AgAuPtY (space group #119), +1% uniaxial strain along [001] by r²SCAN -> lowest optical phonon at the zone centre (negative if imaginary) 87.26 cm⁻¹